{"formula": "Mo5B2Si (T2)", "xc": "SevenNet-l3i5 (machine-learned potential)", "volume of the unit cell [Å³]": 408.6, "number of formula units Z": 4, "volume per atom [Å³]": 12.77}
{"formula": "Ti3InO", "sg": "Cmcm, No. 63", "xc": "r2SCAN meta-GGA", "volume of the unit cell (20 atoms) [Å³]": 297.8}
{"formula": "TlZrH2Cl8", "sg": "C2/m, No. 12", "xc": "r²SCAN+rVV10", "volume of the unit cell (24 atoms) [Å³]": 598.1}
{"formula": "RbNaTiO3", "sg": "Cmcm, No. 63", "xc": "r2SCAN meta-GGA", "volume of the unit cell (24 atoms) [Å³]": 357.0}
{"formula": "PtTiGa", "sg": "P63/mmc, No. 194", "xc": "MACE-MPA-0 (machine-learned potential)", "volume of the unit cell [Å³]": 94.17, "number of formula units Z": 2}
{"formula": "BaMoN2", "sg": "P4/nmm, No. 129", "xc": "MS-B86bl", "volume of the unit cell (8 atoms) [Å³]": 132.9}
{"formula": "NaAg2ScCl6", "sg": "R-3, No. 148", "xc": "GGA-PBEsol", "volume of the unit cell (hexagonal axes, Z = 3) [Å³]": 698.0}
{"formula": "CaCl2-type PtO2", "xc": "GGA-PBE", "volume of the unit cell (Z = 2) [Å³]": 66.16}
{"formula": "Cs3Li2Y5O10", "sg": "R3m, No. 160", "xc": "r2SCAN meta-GGA", "volume of the unit cell (hexagonal axes) [Å³]": 984.0, "number of formula units Z": 3, "volume per atom [Å³]": 16.40}
{"formula": "Au2Al2SSe3", "sg": "C2", "xc": "r²SCAN50", "volume of the unit cell [Å³]": 367.9, "number of atoms in the cell": 16}
{"formula": "Tl2TiO3", "sg": "Pnma, No. 62", "xc": "r2SCAN meta-GGA", "volume of the unit cell [Å³]": 464.2, "number of atoms in the cell": 24, "volume per atom [Å³]": 19.34}
{"formula": "B2 HfRu", "sg": "Pm-3m", "xc": "r²SCAN-L", "volume of the unit cell [Å³]": 34.08, "number of formula units Z": 1}